Computed values

Mg2Ni12P7 in P-3 / DFT (r2SCAN) / σ_abs/V for a small spherical nanoparticle in water at λ = 400–700 nm: 18 μm²/μm³ / σ_abs/V for a small spherical nanoparticle in water at λ = 700–1350 nm: 6.3 μm²/μm³
NbGaGe in Cmcm / DFT (r2SCAN) / σ_abs/V for a small spherical nanoparticle in water at λ = 400–700 nm: 8.2 μm²/μm³ / σ_abs/V for a small spherical nanoparticle in water at λ = 700–1350 nm: 3.7 μm²/μm³
Ba2SrAl2Sn2 in Immm / DFT (r2SCAN) / σ_abs/V for a small spherical nanoparticle in water at λ = 400–700 nm: 13 μm²/μm³ / σ_abs/V for a small spherical nanoparticle in water at λ = 700–1350 nm: 4.3 μm²/μm³
La4Al5Br2 in Cmmm / DFT (r2SCAN) / σ_abs/V for a small spherical nanoparticle in water at λ = 400–700 nm: 22 μm²/μm³ / σ_abs/V for a small spherical nanoparticle in water at λ = 700–1350 nm: 7.6 μm²/μm³
Au5Sb4 in I4/m / r2SCAN+rVV10 / σ_abs/V for a small spherical nanoparticle in water at λ = 400–700 nm: 13 μm²/μm³ / σ_abs/V for a small spherical nanoparticle in water at λ = 700–1350 nm: 2.9 μm²/μm³
Sc3Se2S in Immm / DFT (r2SCAN) / σ_abs/V for a small spherical nanoparticle in water at λ = 400–700 nm: 38 μm²/μm³ / σ_abs/V for a small spherical nanoparticle in water at λ = 700–1350 nm: 7.9 μm²/μm³
La3Mg3PdIn2 in P-62m / DFT (r2SCAN) / σ_abs/V for a small spherical nanoparticle in water at λ = 400–700 nm: 23 μm²/μm³ / σ_abs/V for a small spherical nanoparticle in water at λ = 700–1350 nm: 6.0 μm²/μm³
Zr4AuZn in P4/mmm / DFT (r2SCAN) / σ_abs/V for a small spherical nanoparticle in water at λ = 400–700 nm: 13 μm²/μm³ / σ_abs/V for a small spherical nanoparticle in water at λ = 700–1350 nm: 4.4 μm²/μm³
Ti4GeN2 in Cmcm / DFT (r2SCAN) / σ_abs/V for a small spherical nanoparticle in water at λ = 400–700 nm: 17 μm²/μm³ / σ_abs/V for a small spherical nanoparticle in water at λ = 700–1350 nm: 5.1 μm²/μm³
RhGaAl2 in Cmcm / DFT (r2SCAN) / σ_abs/V for a small spherical nanoparticle in water at λ = 400–700 nm: 11 μm²/μm³ / σ_abs/V for a small spherical nanoparticle in water at λ = 700–1350 nm: 4.8 μm²/μm³
CuMn2GeS4 in I-42m / DFT (r2SCAN) / σ_abs/V for a small spherical nanoparticle in water at λ = 400–700 nm: 11 μm²/μm³ / σ_abs/V for a small spherical nanoparticle in water at λ = 700–1350 nm: 4.9 μm²/μm³
Ca2LaPd2 in P21/m / DFT (r2SCAN) / σ_abs/V for a small spherical nanoparticle in water at λ = 400–700 nm: 27 μm²/μm³ / σ_abs/V for a small spherical nanoparticle in water at λ = 700–1350 nm: 7.2 μm²/μm³
Pt8Ga2As in P4/mmm / DFT (r2SCAN) / σ_abs/V for a small spherical nanoparticle in water at λ = 400–700 nm: 9.7 μm²/μm³ / σ_abs/V for a small spherical nanoparticle in water at λ = 700–1350 nm: 1.8 μm²/μm³
freboldite (CoSe) / DFT (r2SCAN) / σ_abs/V for a small spherical nanoparticle in water at λ = 400–700 nm: 31 μm²/μm³ / σ_abs/V for a small spherical nanoparticle in water at λ = 700–1350 nm: 8.2 μm²/μm³
SrCu2Zn in R3m / DFT (r2SCAN) / σ_abs/V for a small spherical nanoparticle in water at λ = 400–700 nm: 33 μm²/μm³ / σ_abs/V for a small spherical nanoparticle in water at λ = 700–1350 nm: 4.3 μm²/μm³
Sc3MgS in Pm-3m / DFT (r2SCAN) / σ_abs/V for a small spherical nanoparticle in water at λ = 400–700 nm: 24 μm²/μm³ / σ_abs/V for a small spherical nanoparticle in water at λ = 700–1350 nm: 6.1 μm²/μm³
RhAl8 in I4/mmm / DFT (r2SCAN) / σ_abs/V for a small spherical nanoparticle in water at λ = 400–700 nm: 8.7 μm²/μm³ / σ_abs/V for a small spherical nanoparticle in water at λ = 700–1350 nm: 2.2 μm²/μm³
ThNi2B2C in I4/mmm / DFT (r2SCAN) / σ_abs/V for a small spherical nanoparticle in water at λ = 400–700 nm: 18 μm²/μm³ / σ_abs/V for a small spherical nanoparticle in water at λ = 700–1350 nm: 8.2 μm²/μm³
ScNiRu in Imma / DFT (r2SCAN) / σ_abs/V for a small spherical nanoparticle in water at λ = 400–700 nm: 12 μm²/μm³ / σ_abs/V for a small spherical nanoparticle in water at λ = 700–1350 nm: 3.4 μm²/μm³
ScTaAl2 in P4/mmm / DFT (r2SCAN) / σ_abs/V for a small spherical nanoparticle in water at λ = 400–700 nm: 14 μm²/μm³ / σ_abs/V for a small spherical nanoparticle in water at λ = 700–1350 nm: 6.0 μm²/μm³
Sc2W2C3 in C2/m / DFT (r2SCAN) / σ_abs/V for a small spherical nanoparticle in water at λ = 400–700 nm: 14 μm²/μm³ / σ_abs/V for a small spherical nanoparticle in water at λ = 700–1350 nm: 6.1 μm²/μm³
AgZn2 in Fd-3m / DFT (r2SCAN) / σ_abs/V for a small spherical nanoparticle in water at λ = 400–700 nm: 11 μm²/μm³ / σ_abs/V for a small spherical nanoparticle in water at λ = 700–1350 nm: 4.1 μm²/μm³
TiNb14Sn in P4/mmm / DFT (r2SCAN) / σ_abs/V for a small spherical nanoparticle in water at λ = 400–700 nm: 13 μm²/μm³ / σ_abs/V for a small spherical nanoparticle in water at λ = 700–1350 nm: 3.6 μm²/μm³
Pd3Bi2Sb2 in C2/m / DFT (r2SCAN) / σ_abs/V for a small spherical nanoparticle in water at λ = 400–700 nm: 16 μm²/μm³ / σ_abs/V for a small spherical nanoparticle in water at λ = 700–1350 nm: 3.8 μm²/μm³